{"formula": "Mn3Ga2Al", "sg": "Cmmm", "case": "+4.5% shear strain between [010] and [001]", "xc": "mBEEF", "net magnetization [μB/atom]": 1.40}
{"formula": "WFe₄Pb₂", "sg": "Ibam", "xc": "r2SCAN", "net magnetization [μB/atom]": 0.00}
{"formula": "Ba4NiRh2Zn", "sg": "P-6m2", "xc": "r2SCAN+rVV10", "net magnetization [μB/atom]": 0.00}
{"formula": "Ni14GaAl", "sg": "P4/mmm", "xc": "r2SCAN", "net magnetization [μB/atom]": 0.52}